Computed values

## Mg<sub>2</sub>HfZr<sub>2</sub> (I4/mmm, no. 139)
the Boltzmann equation for a metal (on r2SCAN's electron-phonon coupling, with PBEsol's spin-orbit correction) results
electron mean free path λ at 300 K (r2SCAN, with any SOC correction): 6.9 nm
intrinsic (phonon-limited) resistivity ρ<sub>e</sub>-ph at T = 300 K (r²SCAN plus SOC correction, if any): 29.61 μΩ-cm
electrical resistivity of a square nanowire 8 nm wide at 300 K (r2SCAN, with any SOC correction): 36.1 μΩ-cm
τ<sub>Drude</sub> (300 K, r2SCAN, SOC-corrected where applicable): 11.8 fs
ratio of the largest to the smallest principal resistivity: 2.14
phonon-limited resistivity along the most conductive direction at 300 K: 24.35 μΩ-cm

## Hf2N (Pnnm)
the Boltzmann equation for a metal (on r2SCAN's electron-phonon coupling, with PBEsol's spin-orbit correction) results
electron mean free path λ at 300 K (r2SCAN, with any SOC correction): 5.8 nm
intrinsic (phonon-limited) resistivity ρ at 300 K: 29.06 μΩ-cm
electrical resistivity of a square nanowire 8 nm wide at 300 K (r2SCAN, with any SOC correction): 24.5 μΩ-cm
τ<sub>Drude</sub> (300 K, r2SCAN, SOC-corrected where applicable): 11.0 fs
r2SCAN electrical resistivity anisotropy ratio (max/min, including any SOC correction): 2.56
ρ<sub>ph</sub>(300 K) along the best-conducting direction (r2SCAN, SOC-corrected where applicable): 17.68 μΩ-cm

## L21 ScCu<sub>2</sub>Al
phonons alone in r2SCAN, at 300 K results
electron mean free path λ at 300 K (r2SCAN, with any SOC correction): 10.2 nm
intrinsic (phonon-limited) resistivity ρ<sub>e</sub>-ph at T = 300 K (r²SCAN plus SOC correction, if any): 13.55 μΩ-cm